First-principles data

| formula | symmetry | case | theory | result |
|---|---|---|---|---|
| discandium trisulfide (Sc2S3) | Pnma | for T = 300 K | DFT-r2SCAN | median free path (heat carriers) 8.8 nm; median speed (heat carriers) 2.9 km/s; median lifetime (heat carriers) 2.8 ps |
| MgRh2Bi2 | Pmmn | - | DFT-r2SCAN | field gradient Vzz (Mg) 1.01 ×10²¹ V/m²; field gradient's asymmetry (Mg) 0.69; quadrupole coupling size (Mg) 4.88 MHz; highest NQR line (Mg) 1.36 MHz |
| Ca0.5Pb0.5HfO3/Sr0.5Pb0.5SnO3 on Ca0.5Pb0.5HfO3(001) | - | - | a dielectric-dependent hybrid with spin–orbit coupling | hole barrier from the first layer into the second 0.569 eV; calculated first layer's gap 4.387 eV; calculated second layer's gap 3.316 eV |
| BaMg2Ti2O7 | Imm2 | p-type carriers | r2SCAN with spin–orbit coupling | highest power factor over relaxation time (300 K) 14 ×10¹⁰ W/(m K² s); highest power factor over relaxation time (600 K) 27 ×10¹⁰ W/(m K² s); highest power factor over relaxation time (900 K) 39 ×10¹⁰ W/(m K² s) |
| MgTa2S4 | Imm2 | - | r2SCAN with spin–orbit coupling | valence spin splitting 0.00 meV; conduction spin splitting 88 meV |
| C6H3OP | Pnma | - | r2SCAN+rVV10 | bulk modulus 11 GPa |
| TiMn3Pt12 | P4/mmm | - | DFT-r2SCAN | mean Bader basin volume (Ti) 8.6 Å³; mean Bader basin volume (Mn) 9.6 Å³; mean Bader basin volume (Pt) 16.8 Å³ |
| C6H7NO3S | Pca2_1 | - | r2SCAN+rVV10 | formation energy -0.40 eV/atom |